r2SCAN+rVV10 predicts that Ge2Sb2Se5 (P-3m1) has a bulk modulus K of 41 GPa.
r²SCAN gives Ti7MnFe16Si8 (R3m) a bulk modulus K of 249 GPa.